First-principles data

We ran r²SCAN on Ta5Pd2 (#139) and found that its ⟨ε_2^inter⟩ (800–2500 nm) is 41.
When CoPdSe4 (#10) is calculated with r2SCAN+rVV10, the ⟨ε_2^inter⟩ (800–2500 nm) is 31.